First-principles data

* Ag7 Pd2 [P-31m]: PET-OMat-S (machine-learned potential) conventional cell volume 154.2 Å³, number of formula units Z 1
* Ba2 O9 Sr1 Ti3 [Pmm2]: SevenNet-l3i5+D3(BJ) (machine-learned potential) conventional cell volume (Z = 1) 190.7 Å³
* sodium hexafluorostannate (Na2SnF6) [Fddd]: DFT (r2SCAN) conventional cell volume 956.2 Å³, number of formula units Z 8
* Mg3 Se1 Te3 Zn1 [Pmm2]: DFT (PBEsol) conventional cell volume (8 atoms) 241.0 Å³, volume per atom 30.13 Å³
* AcRu2In2B [P4/mmm]: DFT (r2SCAN) conventional cell volume (Z = 1) 116.5 Å³
* Co4 Ir1 [C2/m]: DFT (PBE) conventional cell volume (10 atoms) 117.4 Å³
* F7 Hf1 Y1 [P21]: DFT (r2SCAN) conventional cell volume (Z = 2) 276.3 Å³
* Ba2 Cl1 F2 I1 [P4mm]: DFT (LDA) conventional cell volume 146.8 Å³, number of atoms in the cell 6
* Ga1 Pd6 [R-3]: MACE-MPA-0 (machine-learned potential) conventional cell volume (hexagonal axes) 325.7 Å³, number of formula units Z 3
* monoclinic aluminum niobate: DFT (r2SCAN) conventional cell volume (24 atoms) 282.0 Å³
* C5 Cr1 Si2 Ta2 [P3m1]: DFT (PBEsol) (remark: doubtful) conventional cell volume 237.8 Å³, number of atoms in the cell 20
* Ga1 I4 Li2 Na1 [I4/mmm]: PET-OMat-S (machine-learned potential) conventional cell volume 516.0 Å³, number of atoms in the cell 16